Calculated properties

* Ba2SrCl6 [Immm, #71]: r2SCAN meta-GGA cell volume (Z = 2) 566.5 Å³
* RbLiHgTe [F-43m, #216]: AM05 volume of the conventional unit cell (16 atoms) 490.2 Å³
* Sc4SbTe4 [C2/m, #12]: r2SCAN+rVV10 cell volume V 495.4 Å³, number of atoms in the cell 18
* C14H20ClIrN2S [P-1]: r2SCAN+rVV10 cell volume V 708.2 Å³, number of formula units Z 2
* K2PtP2 [Cmcm, #63]: PET-OMAD-S (machine-learned potential) unit cell volume (Z = 4) 517.5 Å³
* LiMgPdPb [F-43m, #216]: AM05 volume of the unit cell 284.1 Å³, number of formula units Z 4
* MgCo2F6 [P-31m, #162]: r2SCAN meta-GGA (remark: doubtful: it relaxed to a cell whose proportions differ from the given one's by over 8%) unit cell volume 99.40 Å³, number of formula units Z 1
* chalcopyrite silver aluminium sulfide: HSE06 hybrid DFT unit-cell volume 341.2 Å³, number of formula units Z 4, volume per atom 21.32 Å³
* Na2F3 [R-3c, #167]: DFT (PBEsol) cell volume V (hexagonal axes) 423.8 Å³, number of formula units Z 6
* TaVO5 [P21/c, #14]: r2SCANh cell volume (Z = 4) 310.2 Å³
* CsNaS [P4/nmm, #129]: r2SCAN meta-GGA unit cell volume (Z = 2) 183.1 Å³
* CuGe4 [P3121]: SevenNet-0 (machine-learned potential) unit-cell volume 272.0 Å³, number of atoms in the cell 15, volume per atom 18.13 Å³
* NbTa6W2 [Immm]: DFT (PBEsol) conventional cell volume (Z = 2) 308.9 Å³
* Li2TaB4H2 [P6/mmm, #191]: r2SCAN meta-GGA volume of the unit cell (9 atoms) 74.16 Å³
* LaFBr2 [R3m, #160]: r2SCAN+D3(BJ) cell volume (hexagonal axes) 322.0 Å³, number of formula units Z 3, volume per atom 26.83 Å³
* V4Pd3 [P6/mmm]: MACE-MPA-0 (machine-learned potential) cell volume (7 atoms) 102.9 Å³
* Ga2ZrTe4 [P-3m1, #164]: r2SCAN meta-GGA volume of the unit cell 224.8 Å³, number of formula units Z 1
* ordered CuGa0.5Al0.5O2 [P-3m1, #164]: DFT (PBEsol) cell volume V (8 atoms) 83.46 Å³, volume per atom 10.43 Å³
* Mg8Rh2Ag [C2/m, #12]: r2SCAN meta-GGA volume of the conventional unit cell (Z = 2) 401.1 Å³, volume per atom 18.23 Å³
* MgCdZn4S4Se2 [C222, #21]: DFT (PBE) cell volume (Z = 2) 544.9 Å³, volume per atom 22.71 Å³
* YGaTe2 [Amm2, #38]: MS-PBEl (remark: doubtful: this method may have relaxed the cell to another structure than the given one) unit-cell volume 213.5 Å³, number of atoms in the cell 8
* BaAgPO4 [I-4, #82]: r2SCAN meta-GGA cell volume V 264.1 Å³, number of formula units Z 2
* W2B3 [Imm2, #44]: SevenNet-0 (machine-learned potential) conventional cell volume (10 atoms) 99.56 Å³
* SbInO3 [R3c]: HSE06 hybrid DFT (remark: doubtful) cell volume (hexagonal axes, Z = 6) 477.1 Å³